r²SCAN + SOC gives YMg2Co9 (#166) a magnetic anisotropy constant of 2.34 MJ/m³, a magnetic anisotropy energy of 0.26 meV per magnetic atom, a magnetic anisotropy field of 5.7 T, a magnetic hardness parameter of 1.68, a bound on the energy product of 208 kJ/m³ and a spin magnetisation of 1.02 T.
DFT (r2SCAN) gives Zr3Rh2PdZn2Al (#38) a field gradient Vzz (Rh) of 14.5 ×10²¹ V/m², a field gradient's asymmetry (Rh) of 0.16, a field gradient Vzz (Pd) of 4.79 ×10²¹ V/m², a field gradient's asymmetry (Pd) of 0.71, a quadrupole coupling size (Pd) of 76.5 MHz and a highest NQR line (Pd) of 21.2 MHz.
HSE06 + SOC predicts that negative charge carriers (e⁻) in Mg6SiO8 (#225) has a Seebeck coefficient at 300 K (doping 1e+18 per cm³) of -372 μV/K, a Seebeck coefficient at 300 K (doping 1e+19 per cm³) of -184 μV/K and a Seebeck coefficient at 300 K (doping 1e+20 per cm³) of -54 μV/K.
rVV10 predicts that W3VSe4Te4 (#25) has a lowest optical phonon at the zone centre (negative if imaginary) of 19.68 cm⁻¹.
DFT (r2SCAN) gives TiTa4W (#12) a reflectance (450 nm) of 46 %, a reflectance (550 nm) of 46 %, a reflectance (633 nm) of 51 % and a reflectance (650 nm) of 53 %.
hybrid DFT (HSE06) predicts that KTlMnSnI6 (#146) has a volume of 41.7 Å³/atom.
hybrid DFT (HSE06) gives an interstitial H atom (H(i)) in Sr6TiO8 (#225) a transition level above valence band (+1/-1) of 3.66 eV and a transition level below conduction band (+1/-1) of 1.09 eV.
DFT (r2SCAN) predicts that Hf2IrSi2 (#71) has a formation energy of -1.00 eV/atom.
hybrid DFT (HSE06) predicts that Bi5Al3Cl12 (#167) has an electronic permittivity of 3.97, a refractive index of 1.99, a birefringence of 0.112, a reflectance below the gap of 0.110 and an electronic polarisability of 70.6 Å³ per formula unit.
DFT (r2SCAN) predicts that Rb2Ba2Ca3H12 (#148) has a bulk modulus of 27 GPa.
r²SCAN with HSE06 band edges predicts that N on Sn's site in Ba3Sn2 (P43212) (in the growth that favours it most) has a formation energy with Fermi level at valence band top (charge +1) of 1.84 eV and a formation energy with Fermi level at valence band top (charge -1) of 2.82 eV.
DFT (r2SCAN) gives CaHfGe2O7 (#5) a switching barrier upper bound of 463 meV/atom, an ideal switching field upper bound of 171 MV/cm and a non-polar reference's energy above the crystal of 463 meV/atom.